DFT results

Calculations on Se vacancy in rock-salt CaSe in Fm-3m with r2SCAN+rVV10 with HSE06 band edges (remark: further charges may be stable) yield a transition level above valence band (+2/+1) of 1.19 eV, a transition level below conduction band (+2/+1) of 1.77 eV, a transition level above valence band (+1/0) of 2.31 eV and a transition level below conduction band (+1/0) of 0.65 eV.